crystal  space group  theory  result
AuCs2F6  C2/m  r2SCAN  field gradient Vzz (Cs) -1.61 ×10²¹ V/m²; field gradient's asymmetry (Cs) 0.26; quadrupole coupling size (Cs) 0.134 MHz; highest NQR line (Cs) 0.028 MHz
La2Pd3SnZn4  P-4m2  r2SCAN  field gradient Vzz (La) 3.75 ×10²¹ V/m²; field gradient's asymmetry (La) 0.25; quadrupole coupling size (La) 18.7 MHz; highest NQR line (La) 3.98 MHz; field gradient Vzz (Sn) -11.3 ×10²¹ V/m²; field gradient's asymmetry (Sn) 0.00
In3Mg3Pt  P6_3/mmc  r2SCAN  field gradient Vzz (Mg) 1.91 ×10²¹ V/m²; field gradient's asymmetry (Mg) 0.40; quadrupole coupling size (Mg) 9.21 MHz; highest NQR line (Mg) 2.68 MHz; field gradient Vzz (In) 3.31 ×10²¹ V/m²
MgGeF6  Fm-3m  r2SCAN  field gradient Vzz (Mg) 0.00 ×10²¹ V/m²; field gradient Vzz (Ge) 0.00 ×10²¹ V/m²; field gradient Vzz (F) 16.0 ×10²¹ V/m²; field gradient's asymmetry (F) 0.00
AcSe4Tl2Y  P2/m  r2SCAN+rVV10  field gradient Vzz (Y) 1.91 ×10²¹ V/m²; field gradient's asymmetry (Y) 0.35; field gradient Vzz (Ac) 10.7 ×10²¹ V/m²; field gradient's asymmetry (Ac) 0.88
RhSiV  Pnma  r2SCAN  field gradient Vzz (V) 1.97 ×10²¹ V/m²; field gradient's asymmetry (V) 0.68; quadrupole coupling size (V) 2.48 MHz; highest NQR line (V) 0.506 MHz; field gradient Vzz (Rh) 0.50 ×10²¹ V/m²; field gradient's asymmetry (Rh) 0.01
AlBa3O  Pm-3m  r2SCAN+rVV10  field gradient Vzz (Ba) -14.8 ×10²¹ V/m²; field gradient's asymmetry (Ba) 0.00; quadrupole coupling size (Ba) 84.3 MHz; highest NQR line (Ba) 42.1 MHz; field gradient Vzz (Al) 0.00 ×10²¹ V/m²; field gradient Vzz (O) 0.00 ×10²¹ V/m²
melilite-type Be2Er2GeO7  -  r2SCAN  field gradient Vzz (Be) -0.44 ×10²¹ V/m²; field gradient's asymmetry (Be) 0.68; quadrupole coupling size (Be) 0.567 MHz; highest NQR line (Be) 0.305 MHz